DFT results

Q: What does r2SCAN give for the N_P–Te_P center in GaP (gallium phosphide)?
A: The E_bind for (N_P–Te_P) (q = +1) from N_P (q = 0) + Te_P (q = +1) (isolated defects minus complex) is 0.08 eV.

Q: What does r2SCAN give for Ba₂AuGa₃Ge₄ [P4̄m2]?
A: The ħω_p is 4.62 eV, the root-mean-square Fermi velocity is 7.37 ×10⁵ m/s, the figure of merit ρ0λ is 19.8 ×10⁻¹⁶ Ω m², the minimum unscreened plasma frequency is 1.49 eV, the maximum Drude plasma frequency is 5.55 eV and the ρλ along the most favorable axis is 14.1 ×10⁻¹⁶ Ω m².

Q: What does r2SCAN give for YScTa2Ge2 [P4mm]?
A: The bulk modulus B is 118 GPa.

Q: What does r²SCAN+rVV10 give for Tl6SI4 [P4/mnc]?
A: The bulk modulus B is 16 GPa.

Task: estimate the r2SCAN result for Nb2MnPd9 [P4/mmm].
Answer: d(log moment)/d(log volume) 0.22 and bulk modulus 192 GPa

Task: estimate the HSE06+D3 result for HP1-silicon disulfide (uniaxial strain ε = +1.6% along [010]).
Answer: lattice parameter along the a axis 6.322 Å, length of lattice vector b 8.021 Å, lattice parameter c 5.834 Å, density 2.124 g/cm³, average nearest-neighbor distance ⟨dNN⟩ 2.123 Å and smallest first-neighbour distance of silicon 2.121 Å
Experiment gives unstrained SiS2 (Ibam) a density of 2020 kg/m³ (298 K).

Task: estimate the r2SCAN result for Ti₅ZnBi₂ [I4/mcm].
Answer: elastic constant C11 191 GPa, elastic constant C12 73.4 GPa, elastic constant C13 52.3 GPa, elastic constant C33 180 GPa, elastic constant C44 54.4 GPa and elastic constant C66 67.9 GPa

Q: What does r2SCAN give for Li₂AgP₂O₇ [C2/c]?
A: The Curie–Weiss θ is -26 K.

Q: What does GFN1-xTB (tight binding) give for TiZr2S2Se4 [C2/m] (+2.25% biaxial strain in the (010) plane, other dimensions held) (remark: doubtful: it relaxed to a cell whose proportions differ from the given one's by over 8%)?
A: The electronic density of states near the Fermi level (within about 0.2 eV) is 1.123 states/eV per atom and the average in-plane stress (tensile positive) is 1.857 GPa.

Q: What does r2SCAN give for ScTiCu [P4/nmm]?
A: The real permittivity ε′ at 633 nm is -4.7 and the ε″(633 nm) is 21.

Task: estimate the r2SCAN result for the Nb₃AsTe₃ (112̄0) surface [P6₃/m] (top layer Te, then Nb, NbTe (out of NbTe₂) and NbTe₂).
Answer: work function Φ 3.60 eV

Q: What does r2SCAN give for GdFe2Si2 [I4/mmm]?
A: The shear modulus G is 74.6 GPa, the E is 187 GPa, the Poisson's ratio is 0.25, the density is 6.84 g/cm³, the bulk modulus is 126 GPa and the universal anisotropy index A^U is 0.35.

Q: What does r2SCAN give for TiAg₃Au₁₂ [P4/mmm]?
A: The N(EF) with SOC is 0.40 per eV per atom.

Q: What does r2SCAN give for MgGaSn [I4mm]?
A: The bulk modulus B is 51 GPa.

Q: What does r²SCAN+rVV10 give for amorphous ZnO–In₂O₃–SnO₂–Ga₂O₃ (62.4 mol% ZnO, 12.7 mol% In₂O₃, 22 mol% SnO₂, 2.9 mol% Ga₂O₃) (remark: a learned potential made the glass)?
A: The density is 6.13 g/cm³.

Q: What does PBEsol give for PdAuSn₆Sb₂ [C2]?
A: The lowest zone-centre optic mode frequency (negative when imaginary) is 37.50 cm⁻¹.

Task: estimate the r2SCAN result for Ca6MgZrIr [P4/nmm].
Answer: mean atomic volume 35.0 Å³/atom

Q: What does HSE06 with spin–orbit coupling give for electrons as charge carriers in Sr₄Al₆MoO₁₆ [I4̄m2] (remark: The electrons are so heavy that they may hop rather than move in bands, which the calculation assumes)?
A: The S (600 K, doping 1e+18 cm⁻³) is -727 μV K⁻¹, the S (600 K, doping 1e+19 cm⁻³) is -529 μV K⁻¹, the S (600 K, doping 1e+20 cm⁻³) is -330 μV K⁻¹ and the S (600 K, doping 1e+21 cm⁻³) is -123 μV K⁻¹.

Task: estimate the r²SCAN+U result for LiNiCr(PO₄)₂ [Cm].
Answer: mean atomic volume 10.0 Å³/atom

Task: estimate the HSE06 result for Ba₃ScTi₂O₈ [P3̄m1].
Answer: largest unsigned sphere-projected magnetic moment among titanium sites 0.25 μB and largest unsigned sphere-projected magnetic moment among scandium sites 0.11 μB

Q: What does r2SCAN give for Pd₃Pt₂Zn [Cmmm]?
A: The bulk modulus B is 203 GPa.

Task: estimate the r2SCAN result for La4ZnAl [C2/m].
Answer: mean Bader basin volume V_Bader of La 30.7 Å3, mean Bader basin volume V_Bader of Zn 28.9 Å3 and mean Bader basin volume V_Bader of Al 33.0 Å3

Q: What does r2SCAN give for CuInHfSe₃ [Cmcm]?
A: The electron effective mass mn* (density of states) is 1.1 m_0, the effective density of states at the conduction band edge at room temperature is 2.8e+19 per cm³, the energy distance from the lowest conduction band to the next is 0.00 eV, the effective hole mass is 0.67 m_0, the hole DOS effective mass is 1.5 m_0 and the VB effective density of states at room temperature is 4.8e+19 per cm³.

Task: estimate the r2SCAN result for TiMo₃Ga₂C₂ [P3m1].
Answer: worst-axis resistivity scaling figure of merit ρ0 × λ 82.3 ×10⁻¹⁶ Ω m²